First-principles data

1. MoTe2 (P-6m2): DFT (r2SCAN) (remark: signs depend on the cell's orientation) frequency-doubling coefficient d22 -6.80 pm/V
2. As1 Ba1 Mg1 P1 Sr1 (Cmc21, No. 36): DFT (r2SCAN) (remark: signs depend on the cell's orientation) frequency-doubling coefficient d33 -20.5 pm/V, frequency-doubling coefficient d32 7.30 pm/V, frequency-doubling coefficient d31 1.68 pm/V